First-principles data

Compound & Symmetry & Theory & Result \\
\hline
monoclinic Br$_4$Fr$_2$NpO$_2$ & P2$_1$/c, #14 & r2SCAN+U & nearest neighbours (Np–O) 1.76 Å; nearest neighbours (Np–Br) 2.82 Å; nearest neighbours (Fr–O) 3.36 Å \\
tetragonal AlAu$_{12}$Zn$_3$ & P4/mmm, #123 & DFT (r2SCAN) & nearest neighbours (Au–Al) 2.85 Å; nearest neighbours (Au–Au) 2.85 Å; nearest neighbours (Au–Zn) 2.85 Å \\
trigonal Ba$_3$Cd$_2$Cu$_2$Sb$_4$ & P-3m1, #164 & r2SCAN+rVV10 & nearest neighbours (Cu–Sb) 2.70 Å; nearest neighbours (Cd–Sb) 2.85 Å; nearest neighbours (Ba–Sb) 3.46 Å \\
Ca3FeCl8 & C222 & r2SCAN+U+rVV10 & nearest neighbours (Fe–Cl) 2.46 Å; nearest neighbours (Ca–Cl) 2.71 Å \\
monoclinic Bi$_2$KRbS$_4$ & C2, #5 & r2SCAN+rVV10 & nearest neighbours (Bi–S) 2.56 Å; nearest neighbours (K–S) 3.20 Å; nearest neighbours (Rb–S) 3.20 Å \\
monoclinic CuFrH$_4$ & C2/m, #12 & DFT (r2SCAN) & nearest neighbours (H–H) 0.75 Å; nearest neighbours (Cu–H) 1.53 Å; nearest neighbours (Fr–H) 3.09 Å \\
monoclinic CsK$_2$Np$_3$S$_8$ & Pc, #7 & r2SCAN+rVV10 & nearest neighbours (Np–S) 2.58 Å; nearest neighbours (K–S) 3.04 Å; nearest neighbours (Cs–S) 3.20 Å \\
orthorhombic Au$_5$Zn & Cmmm, #65 & DFT (r2SCAN) & nearest neighbours (Au–Zn) 2.77 Å; nearest neighbours (Au–Au) 2.84 Å \\
HfBe5 & P6/mmm & DFT (r2SCAN) & nearest neighbours (Be–Be) 2.16 Å; nearest neighbours (Hf–Be) 2.61 Å \\
monoclinic Bi$_3$La$_6$Sb$_2$Se & C2/m, #12 & r2SCAN+rVV10 & nearest neighbours (La–Se) 3.19 Å; nearest neighbours (La–Sb) 3.22 Å; nearest neighbours (La–Bi) 3.26 Å \\
rhombohedral I$_8$Mn$_3$Sr & R-3m, #166 & r2SCAN+U+rVV10 & nearest neighbours (Mn–I) 2.95 Å; nearest neighbours (Sr–I) 3.18 Å \\
tetragonal CaGe$_2$IrRh & I-4m2, #119 & DFT (r2SCAN) & nearest neighbours (Ir–Ge) 2.44 Å; nearest neighbours (Rh–Ge) 2.44 Å; nearest neighbours (Ca–Ge) 3.21 Å \\
monoclinic Na$_2$O$_{13}$Ti$_6$ & C2/m, #12 & DFT (r2SCAN) & nearest neighbours (Ti–O) 1.76 Å; nearest neighbours (Na–O) 2.46 Å \\
monoclinic AlCu$_7$La$_2$Zn$_2$ & P2/m, #10 & DFT (r2SCAN) & nearest neighbours (Cu–Cu) 2.54 Å; nearest neighbours (Cu–Al) 2.56 Å; nearest neighbours (Cu–Zn) 2.57 Å; nearest neighbours (La–Cu) 2.97 Å \\
hexagonal Ge$_2$IrMg$_4$Ru & P-6m2, #187 & DFT (r2SCAN) & nearest neighbours (Ir–Ge) 2.46 Å; nearest neighbours (Ru–Ge) 2.46 Å; nearest neighbours (Mg–Mg) 2.85 Å \\
HgIn2Cl2 & P21/m & r2SCAN+rVV10 & nearest neighbours (In–Cl) 2.84 Å; nearest neighbours (Hg–Hg) 2.98 Å \\
monoclinic Ag$_6$O$_7$Si$_2$ & P2$_1$, #4 & DFT (r2SCAN) & nearest neighbours (Si–O) 1.62 Å; nearest neighbours (Ag–O) 2.14 Å \\
orthorhombic AlTa$_2$Zn & Amm2, #38 & DFT (r2SCAN) & nearest neighbours (Zn–Al) 2.49 Å; nearest neighbours (Ta–Zn) 2.75 Å; nearest neighbours (Ta–Al) 2.77 Å \\
orthorhombic InS$_4$Sc$_6$ & Cmcm, #63 & DFT (r2SCAN) & nearest neighbours (Sc–S) 2.51 Å; nearest neighbours (Sc–In) 2.95 Å \\
tetragonal Ag$_2$CuMg & I4/mmm, #139 & DFT (r2SCAN) & nearest neighbours (Cu–Ag) 2.81 Å; nearest neighbours (Mg–Ag) 2.81 Å \\
CsNa4Au3F12 & Im-3 & DFT (r2SCAN) & nearest neighbours (Au–F) 2.05 Å; nearest neighbours (Na–F) 2.30 Å; nearest neighbours (Cs–F) 3.07 Å \\
monoclinic AmNa$_2$S$_3$ & C2/m, #12 & DFT (r2SCAN) & nearest neighbours (Am–S) 2.70 Å; nearest neighbours (Na–S) 2.81 Å \\
Y3GaAl3 & Imm2 & DFT (r2SCAN) & nearest neighbours (Ga–Al) 2.53 Å; nearest neighbours (Al–Al) 2.62 Å; nearest neighbours (Y–Al) 3.07 Å; nearest neighbours (Y–Ga) 3.08 Å \\
triclinic CuGe$_4$Ni$_2$O$_{12}$ & P-1, #2 & r2SCAN+U & nearest neighbours (Ge–O) 1.74 Å; nearest neighbours (Ni–O) 1.89 Å; nearest neighbours (Cu–O) 1.90 Å \\